When rhombohedral MgGa₂As₂S₄ (space group R-3m) is calculated with r2SCAN+rVV10, the net magnetic moment is 0.00 μB/formula unit. When trigonal SrV₂Si₂O₈ (space group P-3) is calculated with DFT (r2SCAN) (remark: another spin order may be lower), the total magnetic moment per formula unit is 4.00 μB. We ran MGGAC on trigonal ZrMnTe₄ (space group P-3m1) (remark: another spin order may be lower) and found that its total magnetic moment is 3.01 μB per formula unit. When monoclinic NaCaBO₃ (space group C2/m) is calculated with DFT (r2SCAN), the total magnetic moment is 0.00 μB per formula unit. We ran PBEsol+SOC on rhombohedral Co₃Ag₃O₄ (space group R-3m) (remark: not the ground state) and found that its net magnetic moment is 7.55 μB/formula unit. When orthorhombic Cs₂Se₂ (space group Pbam) is calculated with r2SCAN+rVV10, the magnetic moment per formula unit is 0.00 μB. When cubic La₃ThAs₄ (space group Pm-3m) is calculated with DFT (r2SCAN), the net magnetic moment is 0.00 μB per formula unit. When tetragonal ZnFeCoO₄ (space group P4₁22) is calculated with DFT (r2SCAN), the total spin moment per formula unit is 0.00 μB.